Simulation summary

Task: estimate the r2SCAN result for Y3Co3Zn in Cmcm.
Answer: largest spin moment within a sphere 1.42 μB

Task: estimate the r2SCAN result for the (010) surface of NiAu5In4 in C2/m (8.0 Å film).
Answer: work function 4.35 eV

Q: What does HSE06 give for ordered Ga₀.₂₅Sc₀.₇₅N in R3̄m?
A: The theoretical smallest direct gap is 2.716 eV.

Q: What does r²SCAN+rVV10 give for a-Hf₂₅.₈Al₆.₃La₂.₈O₆₅.₂ (remark: a learned potential made the glass; this method failed its lab check; its conductivities tend to be low)?
A: The Allen-Feldman thermal conductivity (600 K) is 0.976 W/(m K).

Task: estimate the GAM result for PbSnSTe in P2/m.
Answer: energy of formation -0.27 eV/atom

Task: estimate the r²SCAN+U result for BaFeP₂O₇ in P2₁/c.
Answer: bulk over shear modulus 1.84, longitudinal sound speed 5.28 km/s, transverse sound speed 2.96 km/s, mean sound speed 3.30 km/s, Debye temperature 410 K and minimum lattice thermal conductivity 1.1 W/(m K)

Task: estimate the PET-OMat-S (machine-learned potential) result for ordered Mg₀.₂₅Zn₀.₇₅Se₀.₂₅Te₀.₇₅ in Amm2 (remark: without LO-TO splitting).
Answer: top optical phonon 283 cm-1

Q: What does HSE06+SOC give for Si₁₋ₓGeₓ (x = 0.40625)/Si (substrate: Si(001))?
A: The electron barrier from the first layer into the second is -0.137 eV, the hole barrier from the first layer into the second is 0.429 eV, the theoretical first layer's gap is 0.831 eV and the theoretical second layer's gap is 1.12 eV.